DFT results

Task: estimate the DFT (LDA) result for AlGa3As4 in Cm.
Answer: volume of the unit cell 357.3 Å³ and number of atoms in the cell 16

Q: What does PET-OMAD-S+D3(BJ) (machine-learned potential) give for SrCuLaSe3 in P21/m?
A: The cell volume is 304.8 Å³ and the number of atoms in the cell is 12.

Q: What does DFT-PBEsol give for LiIn3Ga3Bi in P4mm?
A: The conventional cell volume is 176.2 Å³, the number of atoms in the cell is 8 and the volume per atom is 22.02 Å³.

Task: estimate the hybrid DFT (HSE06) result for Cu6SnGe in P-6m2.
Answer: unit cell volume 109.2 Å³, number of formula units Z 1 and volume per atom 13.65 Å³

Task: estimate the PET-MAD-S 1.6+D3(BJ) (machine-learned potential) result for Sb6S2Te7 in C2/m.
Answer: volume of the unit cell (Z = 2) 931.1 Å³

Q: What does MS2 give for MgPt6Sn in P4/mmm?
A: The unit cell volume is 122.7 Å³, the number of atoms in the cell is 8 and the volume per atom is 15.33 Å³.

Task: estimate the DFT (r2SCAN) result for TaIr5 in Cmmm.
Answer: volume of the conventional unit cell 175.9 Å³ and number of formula units Z 2

Task: estimate the DFT-PBEsol result for Cu2C2N2SeS in Pm.
Answer: volume of the conventional unit cell 142.6 Å³, number of formula units Z 1 and volume per atom 17.83 Å³

Q: What does DFT (r2SCAN) give for TiTaAuC in R3m?
A: The volume of the conventional unit cell (hexagonal axes, 12 atoms) is 171.9 Å³ and the volume per atom is 14.32 Å³.

Task: estimate the DFT (r2SCAN) result for Co2Pt4Ga in C2/m.
Answer: volume of the conventional unit cell (Z = 2) 197.3 Å³

Task: estimate the DFT (r2SCAN) result for SrLa4Al4TiO15 in Pmma.
Answer: volume of the unit cell 554.0 Å³ and number of formula units Z 2

Q: What does r2SCAN+rVV10 give for CaGa2Te4 in P-42m?
A: The unit cell volume is 252.7 Å³ and the number of atoms in the cell is 7.

Q: What does DFT (LDA) give for GaAsO4 in Cmmm?
A: The cell volume V is 111.7 Å³ and the number of formula units Z is 2.

Q: What does DFT-PBE give for NiSi2 in Fm-3m?
A: The conventional cell volume (12 atoms) is 161.9 Å³.

Task: estimate the DFT-PBEsol result for hexagonal La2O2S.
Answer: unit-cell volume 95.96 Å³ and number of atoms in the cell 5

Q: What does r2SCAN+U+rVV10 give for Cu(NO3)2 in Pbca?
A: The unit-cell volume (Z = 4) is 403.9 Å³.